## NiPdPtSi (#26)
DFT (PBEsol) results
volume of the conventional unit cell (8 atoms): 108.3 Å³

## Co5O10Tl2 (#2)
r2SCAN meta-GGA results
unit cell volume: 218.4 Å³
number of formula units Z: 1

## LaNbS4 (#13)
r2SCAN+rVV10 results
cell volume: 280.3 Å³
number of formula units Z: 2

## BCFe2 (#38)
WC results
volume of the unit cell: 61.31 Å³
number of atoms in the cell: 8

## CaSb2Te4 (R-3m)
rev-vdW-DF2 results
unit cell volume (hexagonal axes): 693.4 Å³
number of formula units Z: 3
volume per atom: 33.02 Å³

## AsIn3Te4Zn (#1)
HSE06 hybrid DFT results
cell volume: 297.5 Å³
number of atoms in the cell: 9
volume per atom: 33.05 Å³

## MoV8W (#2)
SG4 results
volume of the unit cell: 135.3 Å³
number of formula units Z: 1

## In4AlNSb4 (R3m)
r2SCAN meta-GGA results
unit-cell volume (hexagonal axes): 905.3 Å³
number of formula units Z: 3

## Mg2Zn2SSe3 (R3m)
r2SCAN+D3(BJ)+SOC results
unit cell volume (hexagonal axes, 24 atoms): 556.6 Å³

## O7Rb2W2 (#14)
r2SCAN meta-GGA results
unit cell volume: 340.8 Å³
number of formula units Z: 2

## Chevrel-phase Mo6NpSe8
MACE-MPA-0 (machine-learned potential) results
unit cell volume (hexagonal axes): 931.7 Å³
number of atoms in the cell: 45

## In2GaAlP4 (R3m)
GFN1-xTB (tight binding) results
unit cell volume (hexagonal axes, 24 atoms): 573.1 Å³

## Cu2SbTe (#187)
r2SCAN+SOC results
unit cell volume: 79.90 Å³
number of formula units Z: 1
volume per atom: 19.97 Å³

## N4Ru2TiV (#156)
DFT (PBEsol) results
unit-cell volume (Z = 1): 75.33 Å³
volume per atom: 9.416 Å³

## Ag3Mn3Se8V (#166)
PET-OMat-S (machine-learned potential) results
cell volume (hexagonal axes): 950.8 Å³
number of atoms in the cell: 45
volume per atom: 21.13 Å³

## Ga3Ir2NiTi3 (#189)
DFT (PBEsol) results
unit cell volume: 128.8 Å³
number of formula units Z: 1

## CsKPb2Tl2 (#99)
r2SCAN meta-GGA results
conventional cell volume: 240.3 Å³
number of atoms in the cell: 6

## ScAu4 (I4/m)
WC results
volume of the unit cell: 173.2 Å³
number of formula units Z: 2
volume per atom: 17.32 Å³

## MoReS2Te2 (#8)
rev-vdW-DF2 results
unit cell volume (12 atoms): 256.6 Å³

## CoIn2Li4Zn (#160)
DFT (PBEsol) results
unit cell volume (hexagonal axes, 24 atoms): 364.7 Å³
volume per atom: 15.20 Å³

## AsGaHgSe3Zn2 (#25)
r2SCAN+rVV10 results
volume of the unit cell: 191.3 Å³
number of atoms in the cell: 8
volume per atom: 23.91 Å³

## ErTl7 (P4/mmm)
r2SCAN+rVV10 results
unit cell volume (Z = 1): 218.4 Å³

## Al5AsP4 (#44)
PET-OMat-S+D3(BJ) (machine-learned potential) results
unit cell volume: 414.5 Å³
number of formula units Z: 2

## GeHf2Si2Ta (#65)
PET-MAD-S 1.6 (machine-learned potential) results
unit cell volume (12 atoms): 205.6 Å³

## CdMg2Se3 (#9)
r2SCAN meta-GGA results
unit cell volume (Z = 4): 650.2 Å³

## HfVMn (Imma)
PET-OMat-S (machine-learned potential) results
unit cell volume: 182.2 Å³
number of formula units Z: 4

## O6PtSr2Zn (#12)
r2SCAN meta-GGA results
volume of the conventional unit cell (20 atoms): 248.2 Å³

## Ge4S7Se (#15)
optB86b-vdW results
cell volume V: 1203 Å³
number of formula units Z: 4

## TaCoIr2 (I-4m2)
HSE06 hybrid DFT results
unit cell volume: 110.8 Å³
number of atoms in the cell: 8

## CsCu2I4OY (#51)
DFT (PBEsol) results
cell volume V (Z = 8): 2204 Å³

## InO4V (#63)
r2SCAN+rVV10 results
cell volume V: 320.1 Å³
number of formula units Z: 4

## CsLa2NaO4 (#187)
DFT (PBEsol) results
volume of the unit cell: 147.3 Å³
number of formula units Z: 1